Simulation summary

Calculations on ordered Hf0.5Zr0.5NiPdIn in P-4m2 with r2SCAN meta-GGA yield a 4d-projected electron count per Pd site in the occupied bands of 9.2, a barycentre of the filled part of the Pd 4d band referenced to the Fermi energy of -3.84 eV, a 5s-projected electron count per In site in the occupied bands of 1.1, a barycentre of the filled part of the In 5s band referenced to the Fermi energy of -6.66 eV, a 5p-projected electron count per In site in the occupied bands of 2.6 and a barycentre of the filled part of the In 5p band referenced to the Fermi energy of -3.20 eV.